ZnCdO2(010) surface [Pmn2_1, orthorhombic], 18.3 Å thick film | HSE03 | calculated E_g 0.64 eV
Ba3IrC3N3 [P-6, hexagonal] | HSE06 | calculated E_g 0.00 eV